## KHS (space group R3m)
DFT (LDA) results
TDDFT absorption depth at 30.4 nm: 71.8 nm
TDDFT absorption depth at 58.4 nm: 15.2 nm
reflectivity at 30.4 nm (TDDFT): 0.41 %
reflectivity at 58.4 nm (TDDFT): 3.0 %
optical penetration depth at 30.4 nm divided by that at 58.4 nm: 4.7